Calculated properties

Calculations on AcIF2 (space group P-3m1) with r2SCAN+rVV10 yield a cell volume V of 191.8 Å³ and a number of formula units Z of 2. Calculations on GeSbF5 (space group P1) with vdW-DF3-opt2 (remark: doubtful: it relaxed to a cell whose proportions differ from the given one's by over 8%) yield a cell volume V of 219.6 Å³, a number of atoms in the cell of 14 and a volume per atom of 15.69 Å³. Calculations on vacancy-ordered double perovskite Cs2TeI6 with PBEsol yield a cell volume V (Z = 4) of 1561 Å³. Calculations on La3Si2 (space group P4/mbm) with PBEsol yield a cell volume V (Z = 2) of 267.5 Å³.